Computed values

When TlAsS2 (space group P21/c) is calculated with OFR2, the unit cell volume is 820.5 Å³ and the number of atoms in the cell is 32.
When AcTcO3 (space group R-3c, #167) is calculated with r2SCAN, the unit cell volume (hexagonal axes) is 397.5 Å³ and the number of atoms in the cell is 30.
When CrO2 (space group R3m, #160) is calculated with HSE06+D3(BJ), the unit-cell volume (hexagonal axes) is 83.31 Å³ and the number of formula units Z is 3.
We ran PBEsol on VRuAs (space group Pnma, #62) and found that its unit cell volume (Z = 4) is 168.4 Å³.